r2SCAN meta-GGA gives Sc5RbTe8 (C2/m, #12) a mean distance from Te to its 3 nearest neighbours of 2.923 Å.